{"formula": "LiNiMnO4", "sg": "Imma", "xc": "HSE06 hybrid DFT", "unit cell volume [Å³]": 264.3, "number of atoms in the cell": 28}
{"formula": "Mg3S8Zn5", "sg": "Pm, No. 6", "xc": "DFT (PBEsol)", "cell volume V (16 atoms) [Å³]": 327.3, "volume per atom [Å³]": 20.45}